First-principles data

tetragonal TaRuCo₂ (space group P4/mmm) was studied in DFT (r2SCAN), where its volume of the unit cell equals 50.85 Å³ and its number of atoms in the cell equals 4.

Within hybrid DFT (HSE06), tetragonal RuCuGa (space group P4/nmm) is found to have a unit cell volume (6 atoms) of 79.34 Å³.

monoclinic CoRuSe₄ (space group P2₁/c) was studied in DFT (r2SCAN), where its unit-cell volume (Z = 2) equals 209.8 Å³.

orthorhombic TaRhCu₂Ni₂ (space group Imm2) was studied in hybrid DFT (HSE06), where its cell volume V equals 147.3 Å³ and its number of atoms in the cell equals 12.

Within DFT (PBEsol), tetragonal MgZnSe₂ (space group I-42d) is found to have a cell volume of 387.4 Å³ and a number of formula units Z of 4.

hexagonal HfSiC₂ (space group P6₃mc) was studied in PET-OMAD-S (machine-learned potential), where its unit-cell volume equals 104.3 Å³ and its number of formula units Z equals 2.

monoclinic NiPS₃ (nickel thiophosphate) (space group C2/m) was studied in rev-vdW-DF2, where its unit cell volume (20 atoms) equals 362.3 Å³.

tetragonal Cu₂GaGe₃ (space group P-4m2) was studied in hybrid DFT (HSE06), where its cell volume (6 atoms) equals 101.3 Å³ and its volume per atom equals 16.88 Å³.